First-principles data

r2SCAN gives SnCo4Sc (space group F-43m) a heat of formation of -0.19 eV atom⁻¹. r2SCAN predicts that RuMn2V (space group F-43m) has a theoretical E_g of 0.00 eV.